Calculated properties

formula; symmetry; theory; remark; result
Mg2TiO3; #187; r²SCAN; -; "cell volume V 56.16 Å³; number of formula units Z 1"
K8Li31Al8O32; #1; r²SCAN; -; volume of the conventional unit cell (Z = 1) 879.3 Å³
LaCo2GeN; #63; HSE06; doubtful: the cell isn't fully relaxed; "unit-cell volume 304.2 Å³; number of atoms in the cell 20; volume per atom 15.21 Å³"
HfTiN2; #12; PBEsol; -; "unit-cell volume 166.8 Å³; number of formula units Z 4"
Na4UMo4O16; #88; r²SCAN; -; "unit cell volume 1510 Å³; number of atoms in the cell 100"
YCuOS; #166; PBEsol; -; "volume of the unit cell (hexagonal axes, 24 atoms) 358.8 Å³; volume per atom 14.95 Å³"
SmZnAsO; #166; HSE06; -; cell volume (hexagonal axes, 24 atoms) 438.7 Å³
Lu2SeS2; #166; rev-vdW-DF2; -; "cell volume V (hexagonal axes, Z = 3) 372.8 Å³; volume per atom 24.85 Å³"